First-principles data

formula, symmetry, system, theory, remark, result
YRhAl₂, "Cmcm, No. 63", -, r²SCAN, -, wavelength (dip in reflectance) 470 nm; reflectance (dip in reflectance) 46 %
Ni₂HfSi, "P6₃/mmc, No. 194", -, HSE06, -, calculated band gap 0.0 eV
LaCuGa₃, "I4mm, No. 107", -, r²SCAN, -, shear modulus 50.0 GPa; Young's modulus 126 GPa; Poisson ratio 0.26; density 7.17 g/cm³; hydrostatic bulk modulus 86.5 GPa; universal anisotropy index 0.36
Y₂MnNi₄P₃, "P-4m2, No. 115", -, r²SCAN, -, bulk modulus 147 GPa
K₂Fe(SeO₄)₂·2H₂O, "P-1, No. 2", -, r²SCAN+U, -, calculated least direct gap 2.49 eV
YThPt₆, "P4/mmm, No. 123", -, r²SCAN, -, mean Bader basin volume (Y) 12.4 Å³; mean Bader basin volume (Th) 17.2 Å³; mean Bader basin volume (Pt) 19.0 Å³
I4/mmm TiGa3(001) on P4/nmm AgLaOS(001), -, -, r²SCAN+rVV10, this method failed a lab check: work of separation, work of separation 1.49 J/m²
MgRu₂O₆, "P4₂/mnm, No. 136", "interchange of one Mg atom and one Ru atom, charge: 0", r²SCAN, -, energy to exchange two nearby atoms 0.94 eV
SnP₄, "P2₁/c, No. 14", -, r²SCAN + spin-orbit coupling, "The undoped crystal's own electrons and holes change the coefficient by 10 μV/K or more up to 10²⁰ per cm³ at 300 K, up to 10²⁰ at 600 K and up to 10²¹ at 900 K, and the second set's often at heavier doping and lower temperature too. Those values, of which some even have their sign reversed, hang on the overlap, and on giving electrons and holes the same relaxation time. r2SCAN can close a real gap. HSE06 gives these bands no gap", "undoped Seebeck coefficient (third, 300 K) -43 μV/K; undoped Seebeck coefficient (third, 600 K) -52 μV/K; undoped Seebeck coefficient (third, 900 K) -45 μV/K"
CuMg₂InS₄, "I-42m, No. 121", "In-site Eu (Eu(In)), defect formation energy minimized over growth conditions", r²SCAN with HSE06 band edges, -, formation energy with Fermi level in mid gap 1.40 eV
NiAl(110)/polar orthorhombic hafnia-structured HfO₂(110), -, -, r²SCAN+rVV10, -, spacing 1.97 Å
CuAg₄S₂, "R-3m, No. 166", -, r²SCAN, -, absorption of a small sphere in water (400 to 700 nm) 13 μm²/μm³; absorption of a small sphere in water (700 to 1350 nm) 8.8 μm²/μm³
RbPb(CO₃)₂, "C2/c, No. 15", -, r²SCAN, -, nearest neighbours (C–O) 1.27 Å; nearest neighbours (Pb–O) 2.36 Å; nearest neighbours (Rb–O) 2.89 Å
C₂₀H₂₄CoN₁₄O₄, "P-1, No. 2", -, r²SCAN+rVV10, -, elastic constant (C44) 4.7 GPa; elastic constant (C55) 23.0 GPa; elastic constant (C66) 4.0 GPa; elastic constant (C14) 2.1 GPa; elastic constant (C15) 9.7 GPa; elastic constant (C16) -1.6 GPa
ZnBeSe₂, "P-4m2, No. 115", -, r²SCAN, -, quadrupole coupling size (Be) 0.121 MHz; highest NQR line (Be) 0.060 MHz; field gradient Vzz (Se) -2.14 ×10²¹ V/m²; field gradient's asymmetry (Se) 0.08
BiAlO₄, "Cmmm, No. 65", -, r²SCAN, -, mean longitudinal polar phonon 71 meV